compound  space group  functional  result
MgTlF₃  Pm-3m  LDA  volume of the unit cell (5 atoms) 64.00 Å³
In3Al2As3Sb2  R3m  r²SCAN+SOC  volume of the unit cell (hexagonal axes) 863.7 Å³; number of atoms in the cell 30
NbRu₂Mo₅  I4/mmm  PBEsol  volume of the unit cell (16 atoms) 241.9 Å³
HgZnP  F-43m  PET-MAD-S 1.6 (machine-learned potential)  volume of the unit cell 244.4 Å³; number of formula units Z 4; volume per atom 20.37 Å³
Ta₂Ni₃Rh  Amm2  vdW-DF2  volume of the unit cell 176.0 Å³; number of formula units Z 2
MgVO3  Cmcm  r²SCAN+U  volume of the unit cell (20 atoms) 277.8 Å³
Zr₃Al₃C₅  P6₃/mmc  PBEsol  volume of the unit cell (22 atoms) 264.4 Å³
Pb₂CaWO₆  I4/m  r²SCAN+rVV10  volume of the unit cell 278.1 Å³; number of formula units Z 2
Pb₄SeBr₆  Imm2  r²SCAN+rVV10  volume of the unit cell 673.4 Å³; number of formula units Z 2; volume per atom 30.61 Å³
KLaSe2  P63/mmc  BEEF-vdW  volume of the unit cell 268.7 Å³; number of formula units Z 2
LiBC₄N₄  P-43m  HSE06  volume of the unit cell 166.5 Å³; number of atoms in the cell 10
RuRh₂  I4/mmm  r²SCAN+rVV10  volume of the unit cell (Z = 2) 81.12 Å³; volume per atom 13.52 Å³
C14 MgIr₂  -  r2SCAN  volume of the unit cell 193.9 Å³; number of atoms in the cell 12
Hf₃Co₄Zn  R-3m  r2SCAN  volume of the unit cell (hexagonal axes, 24 atoms) 350.9 Å³; volume per atom 14.62 Å³
CrB-type YSi  Cmcm  r2SCAN  volume of the unit cell 173.8 Å³; number of atoms in the cell 8
CrHfO5  Pnma  r²SCAN+rVV10  volume of the unit cell (Z = 4) 392.6 Å³
Bi₆AsO₁₂  R-3  r2SCAN  volume of the unit cell (hexagonal axes, 57 atoms) 837.9 Å³
SrO₂  I4/mmm  PBE  volume of the unit cell (Z = 2) 86.58 Å³; volume per atom 14.43 Å³
BaHfRhP₂  F222  r²SCAN-L  volume of the unit cell 441.5 Å³; number of atoms in the cell 20; volume per atom 22.07 Å³
Li3Ge  R-3m  PBE  volume of the unit cell (hexagonal axes, Z = 12) 726.2 Å³
CuHg2AlTeS3  P1  BEEF-vdW  volume of the unit cell (Z = 1) 202.8 Å³
SrSnV2O8  P-3m1  r2SCAN  volume of the unit cell 184.3 Å³; number of atoms in the cell 12; volume per atom 15.36 Å³
Ba₂HgAs₂  Cmc2₁  r²SCAN+rVV10  volume of the unit cell (20 atoms) 643.6 Å³; volume per atom 32.18 Å³
V2NiSi2  Immm  PBEsol  volume of the unit cell 123.8 Å³; number of atoms in the cell 10; volume per atom 12.38 Å³